Calculated properties

Crystal, Space group, Functional, Remark, Result
Cu1 F6 K1 Ni1, #131, r2SCAN+U, -, unit cell volume 233.1 Å³; number of atoms in the cell 18
Al1 Ga1 N5 Sc3, #1, HSE06, -, unit cell volume 129.1 Å³; number of formula units Z 1
Co6 In1 Sb1, #123, PBEsol, -, unit cell volume (8 atoms) 99.00 Å³
Fe1 O6 Pb2 Ta1, #123, PET-OMat-S (machine-learned potential), not the ground state, unit cell volume (Z = 1) 132.1 Å³
Ca1 Ge1, #63, revTPSS, -, unit cell volume 195.2 Å³; number of atoms in the cell 8
Mg3 S1 Se2, #71, r2SCAN, -, unit cell volume 233.1 Å³; number of formula units Z 2
LiC2HO2, P-1, PBEsol, -, unit cell volume (12 atoms) 116.9 Å³
zinc-blende LiBr, -, RPBE, -, unit cell volume (8 atoms) 219.3 Å³; volume per atom 27.41 Å³
Nb4AlC3 MAX phase, -, PBE+D3, -, unit cell volume (Z = 2) 202.9 Å³
SnPbS2, P4/mmm, r2SCAN, -, unit cell volume 102.6 Å³; number of formula units Z 1; volume per atom 25.65 Å³
Mo2 Se8 Zr1, #164, r2SCAN+D3(BJ), -, unit cell volume (11 atoms) 313.5 Å³
TiRu2MoN4, P3m1, PET-OMat-S (machine-learned potential), -, unit cell volume 81.98 Å³; number of formula units Z 1
S1 Sb2 Se1 Te1, #10, LDA, -, unit cell volume 263.8 Å³; number of atoms in the cell 10
In2 O8 Sn1 Te1, #65, MACE-MPA-0 (machine-learned potential), -, unit cell volume 310.1 Å³; number of formula units Z 2
rhombohedral FeF3, R-3c, r2SCAN+U, -, unit cell volume (hexagonal axes) 307.4 Å³; number of formula units Z 6
Pd4NiIn5, P4/mmm, r2SCAN+rVV10, -, unit cell volume 167.5 Å³; number of formula units Z 1
RhO2H, Pnnm, r2SCAN+D4, -, unit cell volume (8 atoms) 64.88 Å³
In1 N3 Zn3, #137, r2SCAN, -, unit cell volume 717.4 Å³; number of formula units Z 8
Co4 Cr16 O39, #25, r2SCAN+U, -, unit cell volume (59 atoms) 562.9 Å³; volume per atom 9.540 Å³
4H-ZnS, -, PBEsol, -, unit cell volume (Z = 4) 154.1 Å³
PtZnOSe, R3m, PBEsol, -, unit cell volume (hexagonal axes) 177.5 Å³; number of atoms in the cell 12
Bi1 Cl1 La2 O4, #123, r2SCAN, -, unit cell volume (Z = 1) 153.5 Å³
Sr2TiHfO6, I4/m, MACE-MPA-0 (machine-learned potential), -, unit cell volume (20 atoms) 261.7 Å³
As1 Mo3 Ta1 W10, #156, r2SCAN, -, unit cell volume (15 atoms) 237.8 Å³
MgSiO3, C2/m, SevenNet-0 (machine-learned potential), -, unit cell volume (Z = 4) 207.4 Å³
Cs2SrCaCl6, Fm-3m, r2SCAN, -, unit cell volume 1360 Å³; number of atoms in the cell 40; volume per atom 34.00 Å³
K1 Na3 S2, #115, PBEsol, -, unit cell volume 153.6 Å³; number of formula units Z 1
O28 Si1 Ti7 V8, #1, r2SCAN+U, -, unit cell volume 529.3 Å³; number of formula units Z 1
C1 N2 Ta3, #8, PET-OMAD-S (machine-learned potential), -, unit cell volume (12 atoms) 129.9 Å³; volume per atom 10.83 Å³
Co3 Cu1 Te4, #10, MACE-MPA-0 (machine-learned potential), -, unit cell volume (8 atoms) 149.6 Å³
Mn1 Nb1 O3, #2, r2SCAN+U, -, unit cell volume 117.6 Å³; number of atoms in the cell 10
Co3 Ge4 La2 Ru1, #115, PBEsol, -, unit cell volume (10 atoms) 170.7 Å³; volume per atom 17.07 Å³